Computed values

## LaTiTaO$_{6}$ (C2)
DFT-r2SCAN results
maximum longitudinal piezoelectric coefficient e$_{33}$*: 0.15 C/m²
longitudinal d$_{max}$: 1.4 pC/N
maximum shear piezoelectric coefficient d: 2.4 pC/N
magnitude of the hydrostatic piezoelectric coefficient d$_{h}$: 0.2 pC/N
largest longitudinal open-circuit electric field per unit uniaxial stress: 5.2 mV m/N
square of the maximum thickness-mode electromechanical coupling factor: 0.0 %

## PbGe2Si2 (Imm2)
DFT (LDA) results
calculated band gap: 0.00 eV

## AgSeF$_{5}$ (Pnma)
r2SCAN+rVV10 results
in-plane electron effective mass: 1.5 mₑ
DOS effective mass m$_{d}$* of the conduction band: 1.4 mₑ
CB effective density of states at room temperature: 4.2e+19 per cm³
ΔE to next CB: 0.06 eV
hole mass: 15 mₑ
hole effective mass parallel to the layers: 9.8 mₑ

## C11b TaNi$_{2}$ (001) on top of sulvanite-type Cu$_{3}$VSe$_{4}$ (110)
r2SCAN+rVV10 results
closest atomic contact across the interface: 2.21 Å
interfacial dipole energy: 1.16 eV

## ScTi$_{2}$SnN (P4/mmm)
DFT-r2SCAN results
maximum ρλ over the transport axes: 23.9 ×10⁻¹⁶ Ω m²

## K$_{2}$GdF$_{6}$ (P$\bar{6}$2m)
DFT-r2SCAN results
zz component of the K electric-field-gradient tensor in its principal axis system: 2.40 ×10²¹ V/m²
K-site field-gradient asymmetry parameter: 0.38
magnitude of e²qQ/h at the K site: 3.51 MHz
highest ν$_{NQR}$(K): 1.79 MHz
zz component of the Gd electric-field-gradient tensor in its principal axis system: -4.49 ×10²¹ V/m²
Gd-site field-gradient asymmetry parameter: 0.12

## Cs$_{3}$RbOs$_{2}$O$_{8}$ (P$\bar{3}$m1)
DFT-r2SCAN results
zz component of the Rb electric-field-gradient tensor in its principal axis system: -4.25 ×10²¹ V/m²
Rb-site field-gradient asymmetry parameter: 0.01
magnitude of e²qQ/h at the Rb site: 13.7 MHz
highest ν$_{NQR}$(Rb): 6.86 MHz

## Ruddlesden–Popper Ba$_{3}$Zr$_{2}$O$_{7}$, T/K = 300
DFT-r2SCAN results
lattice thermal conductivity κ$_{L}$: 3.3 W/(m K)
lattice contribution to thermal conductivity in the isotopically pure limit: 3.3 W/(m K)
lattice thermal conductivity at a grain size of 100 nm: 2.7 W/(m K)
lattice thermal diffusivity (D$_{lat}$): 1.5 mm²/s
constant-volume volumetric heat capacity ρc_v: 2.19 MJ/(m³ K)
heat-capacity-weighted anharmonic linewidth-to-frequency ratio in percent: 4.5

## Ba$_{4}$MgSi$_{2}$N$_{6}$ (Fddd), substitutional aluminum on the silicon site
r2SCAN with HSE06 band edges results
remark: further charges may be stable
number of unpaired electrons (q = 0): 1
number of unpaired electrons (q = -1): 0.00

## PaNF (R$\bar{3}$m)
r2SCAN shifted to the HSE06 gap results
calculated energy difference ΔE (absorption onset minus band gap): 0.00 eV
direct absorption onset at α = 10 μm⁻¹: 0.66 eV
α$_{dir}$(589 nm): 15 per μm
theoretical maximum power conversion efficiency of a 0.5 μm thick solar cell from direct absorption: 21.4 %

## niobium dioxide (C2)
DFT-r2SCAN results
formation energy from the elements: -2.69 eV/atom
experiment: NbO2 (I41/a): formation enthalpy = -812 kJ/mol (298 K)

## Rh$_{3}$ZnIn$_{2}$ (P4/mmm)
DFT-r2SCAN results
per-atom electron population of the occupied In(5p) states: 2.1
barycentre of the filled part of the In 5p band referenced to the Fermi energy: -4.11 eV